Calculations on Cl1 I1 La2 O6 (space group P2<sub>1</sub>2<sub>1</sub>2, orthorhombic) (element: I) with r2SCAN, harmonic yield a root-mean-square displacement of I along one axis at 298 K by r2SCAN of 0.067 Å.